{"formula": "TlCuBrI", "sg": "P3m1", "xc": "r2SCAN", "unit cell volume [Å³]": 142.4, "number of formula units Z": 1}
{"formula": "MgCdF4", "sg": "P2/c", "xc": "r2SCAN", "volume of the unit cell [Å³]": 151.3, "number of atoms in the cell": 12}
{"formula": "Li2InAlSe4", "sg": "Pc", "xc": "r2SCAN+rVV10", "unit-cell volume [Å³]": 390.4, "number of formula units Z": 2, "volume per atom [Å³]": 24.40}
{"formula": "NbHfGa6", "sg": "C2/m", "xc": "PBEsol", "unit-cell volume [Å³]": 257.5, "number of atoms in the cell": 16}
{"formula": "ZrOTe", "sg": "P213", "xc": "r2SCAN+rVV10", "volume of the conventional unit cell (12 atoms) [Å³]": 222.0}
{"formula": "FePdNi4", "sg": "F-43m", "xc": "mBEEF", "unit cell volume [Å³]": 280.4, "number of atoms in the cell": 24}
{"formula": "U4BeSi3", "sg": "I4/mcm", "xc": "r2SCAN", "volume of the unit cell [Å³]": 605.1, "number of atoms in the cell": 32}
{"formula": "ScIrSi3", "sg": "I4mm", "xc": "PBE", "unit-cell volume (Z = 2) [Å³]": 164.7}
{"formula": "Ba3Pb2", "sg": "P43212", "xc": "PBE+D3(BJ)", "unit cell volume (Z = 4) [Å³]": 840.5}
{"formula": "Pb3SeTe2", "sg": "Immm", "xc": "GFN1-xTB (tight binding)", "cell volume [Å³]": 344.2, "number of atoms in the cell": 12}
{"formula": "Zr2PdAg3Al2", "sg": "P3m1", "xc": "PBEsol", "unit cell volume [Å³]": 142.2, "number of formula units Z": 1}
{"formula": "NiPdIn2", "sg": "C2/m", "xc": "PET-OMat-S (machine-learned potential)", "unit cell volume [Å³]": 464.2, "number of formula units Z": 6, "volume per atom [Å³]": 19.34}